DFT results

Na3Li3Fe2C2O14P2 [P1, #1] by r2SCAN+U => formation energy from the elements -2.18 eV per atom
Cu2AsO5 [Cmcm, #63] by DFT (r2SCAN) => formation energy from the elements -0.86 eV per atom
Zr4SiAs [P4/mcc, #124] by DFT (r2SCAN) => formation energy from the elements -0.93 eV per atom
GaAlPd5Mg [I4mm, #107] by DFT-PBEsol => formation energy from the elements -0.71 eV per atom
Zn2Sn2AsP2Sb [P1] by DFT (r2SCAN) => formation energy from the elements -0.20 eV per atom
K6OSeS [P3m1], 1 + 1 superlattice by MACE-MPA-0 (machine-learned potential) => formation energy from the elements -1.05 eV per atom
LaBaTe4 [Pmma, #51] by DFT (r2SCAN) => formation energy from the elements -1.47 eV per atom
Ga2CuLiS4 [I-42m, #121] by r2SCAN+D3(BJ)-ATM => formation energy from the elements -1.00 eV per atom
Ga7Au12Ba2 [P-3, #147] by DFT (r2SCAN) => formation energy from the elements -0.39 eV per atom
Sr3CdO4 [Pm-3m] by TM => formation energy from the elements -2.39 eV per atom
Al2CuIr2CoZr2 [P-4m2, #115] by DFT (r2SCAN) => formation energy from the elements -0.76 eV per atom
HfY3Tl3S8 [R-3m, #166] by r2SCAN+rVV10 => formation energy from the elements -1.74 eV per atom
PuRhCr2O8 [Cmmm, #65] by r2SCAN+U => formation energy from the elements -2.16 eV per atom
KNpO3 [Pnma] by DFT (r2SCAN) => formation energy from the elements -2.99 eV per atom
Al2Ir2Sc3Ho5 [F-43m, #216] by DFT (r2SCAN) => formation energy from the elements -0.60 eV per atom
tungsten(IV) chloride [C2/m, #12] by MS2 => formation energy from the elements -0.87 eV per atom; vs observed: formation enthalpy = -443 kJ/mol (298 K)